TiPd2In (space group P4/mmm) by optB86b-vdW -> formation enthalpy -0.56 eV atom⁻¹
AgCuIn2Se4 (space group I-4) by r2SCAN+rVV10 -> electric field gradient (EFG) V_zz at selenium nuclei -15.7 ×10²¹ V/m², EFG asymmetry parameter η at the Se site 0.65
MgBa3O (space group Pm-3m, cubic) by r²SCAN -> density 4.28 g cm⁻³, cohesive energy 3.26 eV atom⁻¹, electronic density of states at the Fermi level N(E_F) 0.44 per eV per atom
SnZnBa (space group P6_3/mmc, hexagonal) by r²SCAN -> second-order elastic constant C11 91.2 GPa, second-order elastic constant C12 18.6 GPa, second-order elastic constant C13 21.6 GPa, second-order elastic constant C33 57.0 GPa, second-order elastic constant C44 26.7 GPa
SnIn2ZnBa (space group I4mm, tetragonal) by r²SCAN -> electric field gradient (EFG) V_zz at barium nuclei 3.81 ×10²¹ V/m², EFG asymmetry parameter η at the Ba site 0.00, Ba NQCC (absolute value) 21.7 MHz, highest pure quadrupole resonance frequency of barium 10.9 MHz, electric field gradient (EFG) V_zz at zinc nuclei -0.14 ×10²¹ V/m², EFG asymmetry parameter η at the Zn site 0.00
TiSi2(001) (Cmcm)/tetragonal PdSe(100) by r2SCAN+rVV10 -> shortest interatomic distance across the interface 2.30 angstrom, interfacial dipole energy -0.70 eV
Sc2AsTe (space group R-3m) by r²SCAN -> electric field gradient (EFG) V_zz at scandium nuclei 0.19 ×10²¹ V/m², EFG asymmetry parameter η at the Sc site 0.00, Sc NQCC (absolute value) 0.999 MHz, highest pure quadrupole resonance frequency of scandium 0.214 MHz, electric field gradient (EFG) V_zz at arsenic nuclei 0.28 ×10²¹ V/m², EFG asymmetry parameter η at the As site 0.00
Nb3SeS3 (space group P2_1/m, monoclinic), (10-1) facet by r2SCAN+rVV10 -> E_surf 0.95 J m-2
AlTi3C4 (space group Pm-3m, cubic), (210) facet, top layer a half-occupied layer of Ti2C2, then TiAlC2 by r²SCAN -> mean specific surface energy 2.15 J m-2, azimuthally averaged mean surface stress (tensile > 0) 2.2 N/m
Zn2SrAs2 (space group P-3m1, trigonal), n-type carriers by r2SCAN + spin-orbit coupling (remark: The undoped crystal's own electrons and holes change the coefficient by 10 μV/K or more up to 10¹⁸ per cm³ at 900 K, and the second set's often at heavier doping and lower temperature too. Those values hang on the gap, and on giving electrons and holes the same relaxation time. r2SCAN usually makes a gap too narrow. HSE06 gives these bands a gap of 1.05 eV) -> Seebeck coefficient α for a doping density of 1e+18/cm³ at 900 K -367 μV K⁻¹, Seebeck coefficient α for a doping density of 1e+19/cm³ at 900 K -329 μV K⁻¹, Seebeck coefficient α for a doping density of 1e+20/cm³ at 900 K -161 μV K⁻¹, Seebeck coefficient α for a doping density of 1e+21/cm³ at 900 K -86 μV K⁻¹
Zn2AgPdSc4 (space group R-3m, rhombohedral) by r²SCAN -> scandium 3d occupation number per atom 2.0, mean energy of the filled scandium 3d states measured from the Fermi level -1.79 eV, palladium 4d occupation number per atom 9.3, mean energy of the filled palladium 4d states measured from the Fermi level -3.64 eV, silver 4d occupation number per atom 9.7, mean energy of the filled silver 4d states measured from the Fermi level -5.37 eV
CaAg4P2 (space group P42/mnm) by r²SCAN -> volume per atom 18.7 Å3/atom